Within r²SCAN, orthorhombic Sr3Zn3Al2 (Cmcm, No. 63) is found to have an ε_2^inter(0.5 eV) of 65, an ε_2^inter(0.75 eV) of 37, an ε_2^inter(1 eV) of 29, an ε_2^inter(1.25 eV) of 27, an ε_2^inter(1.5 eV) of 22 and an ε_2^inter(2 eV) of 17.

Within r²SCAN, tetragonal NaCd2GaS4 (I-42m, No. 121) is found to have a K_0 of 51 GPa.

tetragonal HfNbMn (I4mm, No. 107) was studied in r²SCAN, where its per-atom electron population of the occupied Hf(5d) states equals 3.1, its Hf 5d-band center vs. E_F (occupied states) equals -1.94 eV, its per-atom electron population of the occupied Nb(4d) states equals 4.3, its Nb 4d-band center vs. E_F (occupied states) equals -2.03 eV, its per-atom electron population of the occupied Mn(3d) states equals 5.9 and its Mn 3d-band center vs. E_F (occupied states) equals -1.50 eV.

Within r2SCAN shifted to the HSE06 gap + SOC, BiGa2Se4 (P4/nnc) is found to have an index of refraction at 589 nm for light polarized perpendicular to the c-axis of 3.62 and a refractive index at 589 nm for light polarized along c of 3.36.

ZrFeNiAl (F-43m) was studied in r²SCAN, where its reflectance trough wavelength equals 490 nm and its minimum reflectance of the dip equals 43 %.

Within SevenNet-l3i5 (machine-learned potential), trigonal Cd5SnS5Te (P3m1, No. 156) is found to have a mean atomic volume of 22.9 Å^3/atom.

Within PBEsol, tetragonal Hf2Au2In (P4_2/mnm, No. 136) is found to have a formation energy from the elements of -0.51 eV per atom.

monoclinic BaPbSn2Se4 (P2/m, No. 10) was studied in r2SCAN shifted to the HSE06 gap + SOC, where its principal refractive index at 589 nm (axis inclined 30° to c) equals 4.40, its principal refractive index at 589 nm (50° from a) equals 4.51 and its refractive index along the b axis at 589 nm equals 4.53.

Within r2SCAN+U and HSE06, monoclinic NiCoP2O7 (C2, No. 5) is found to have an elastic constant C46 of -3.1 GPa.

F-43m BeS(110) on Fd-3m Si(111) was studied in r2SCAN+rVV10, where its shortest interatomic distance across the interface equals 2.22 Å.

Within r²SCAN, cubic Ti2FeRh (Fm-3m, No. 225) is found to have a K_0 of 169 GPa.

Within HSE06, orthorhombic KNa4Cl5 (Immm, No. 71) is found to have a ρ of 2.084 g/cm3, a mean nearest-neighbor separation of 2.830 Å, an a of 4.069 Å, a b of 5.879 Å, a length of lattice vector c of 20.54 Å and an average distance from the Cl site to its 6 nearest neighbors of 2.909 Å.